Computed values

When NaLiTiO3 in C2/m is calculated with HSE06, the conventional cell volume is 241.0 Å³ and the number of atoms in the cell is 24. We ran r2SCAN+rVV10 on zinc molybdenum oxide in P2/c and found that its volume of the conventional unit cell (12 atoms) is 129.2 Å³. When Pb2SnTiO6 in Pm is calculated with MACE-MPA-0 (machine-learned potential), the unit-cell volume is 137.3 Å³, the number of formula units Z is 1 and the volume per atom is 13.73 Å³. We ran r2SCAN+U on Ag2CuFeO4 in P2/m and found that its conventional cell volume (8 atoms) is 96.72 Å³. We ran r2SCAN+U on Ba2NiNbO6 in R-3m and found that its unit cell volume (hexagonal axes) is 1586 Å³ and its number of formula units Z is 12. When GaAl2As3 in I-4m2 is calculated with vdW-DF2, the volume of the conventional unit cell (12 atoms) is 302.3 Å³. We ran r2SCAN on scandium sesquitelluride in P21/m and found that its conventional cell volume (Z = 2) is 306.7 Å³. We ran r2SCAN on ScBiSbInO6 in R3 and found that its unit cell volume (hexagonal axes, 30 atoms) is 447.3 Å³. When ruthenium ditelluride in Pa-3 is calculated with PET-OMAD-S (machine-learned potential), the cell volume V is 261.7 Å³ and the number of formula units Z is 4. When ferruccite (sodium fluoborate) in Cmcm is calculated with r2SCAN, the cell volume (Z = 4) is 278.6 Å³. We ran LDA on BAl2N3 in P3m1 and found that its unit cell volume is 52.23 Å³, its number of atoms in the cell is 6 and its volume per atom is 8.705 Å³. When TiGaN2 in R3m is calculated with PBEsol, the cell volume (hexagonal axes, 24 atoms) is 279.5 Å³.